DFT results

[DFT-PBEsol] TiRuO4 in Cmmm, orthorhombic: unit cell volume (12 atoms) = 125.3 Å³
[DFT-r2SCAN] Zr2V3W in R-3m: unit cell volume (hexagonal axes) = 305.5 Å³, number of formula units Z = 3, volume per atom = 16.97 Å³
[r2SCAN+rVV10] Pd2RhTe2 in P-3m1: unit cell volume = 99.00 Å³, number of atoms in the cell = 5, volume per atom = 19.80 Å³
[DFT-PBEsol] BaSrMgMoO6 in F-43m, cubic: unit cell volume = 505.6 Å³, number of formula units Z = 4
[DFT-PBEsol] Mg2STe in P3m1: unit cell volume = 220.2 Å³, number of atoms in the cell = 8, volume per atom = 27.53 Å³
[DFT-HSE06] SrScIn in P4/nmm: unit cell volume (Z = 2) = 195.3 Å³
[r2SCAN+U] Cu6AmO8Cl in Fm-3m, cubic: unit cell volume = 796.2 Å³, number of formula units Z = 4
[DFT-r2SCAN] Cu2ZnTiS4 in Pmn21, orthorhombic: unit cell volume (16 atoms) = 302.2 Å³
[PET-OMat-S (machine-learned potential)] Nb4Re in I4/m, tetragonal: unit cell volume (Z = 2) = 175.2 Å³, volume per atom = 17.52 Å³
[DFT-PBE] Fe3Ni2 in Immm, orthorhombic: unit cell volume = 114.8 Å³, number of atoms in the cell = 10
[DFT-HSE06] InAlB2N4 in P3m1, trigonal: unit cell volume = 73.31 Å³, number of formula units Z = 1
[PET-OMAD-S (machine-learned potential)] MgZnTe2 in P-4m2, tetragonal: unit cell volume = 122.4 Å³, number of formula units Z = 1
[DFT-r2SCAN] Sr2AgZn3Si4 in P-4m2, tetragonal: unit cell volume (10 atoms) = 193.5 Å³, volume per atom = 19.35 Å³
[DFT-r2SCAN] AgGaTe2 in R3m, rhombohedral: unit cell volume (hexagonal axes, Z = 3) = 375.2 Å³
[DFT-r2SCAN] TiCoSi in P-62m: unit cell volume = 114.5 Å³, number of formula units Z = 3, volume per atom = 12.72 Å³
[rVV10] Ni2B in I4/mcm, tetragonal: unit cell volume (12 atoms) = 106.9 Å³
[DFT-r2SCAN] Y4Ag3Si in P4/mmm, tetragonal: unit cell volume (Z = 1) = 186.1 Å³
[DFT-r2SCAN] KLaF4 in I41/amd, tetragonal: unit cell volume (24 atoms) = 408.0 Å³, volume per atom = 17.00 Å³
[DFT-PBE] Ca2PbF6 in P-3m1, trigonal: unit cell volume (9 atoms) = 137.5 Å³
[r2SCAN+U] CaCuPu2O8 in Cmmm: unit cell volume = 315.8 Å³, number of atoms in the cell = 24
[N12] PtCuGaAl in F-43m, cubic: unit cell volume (Z = 4) = 220.2 Å³
[rigid-ion Morse (force field)] ilmenite-type MgGeO3 in R-3, rhombohedral: unit cell volume (hexagonal axes) = 297.7 Å³, number of formula units Z = 6
[DFT-HSE06] Li4PoTe in P4/mmm, tetragonal: unit cell volume = 142.3 Å³, number of atoms in the cell = 6
[DFT-r2SCAN] Fe2Co in Cmcm: unit cell volume = 137.3 Å³, number of formula units Z = 4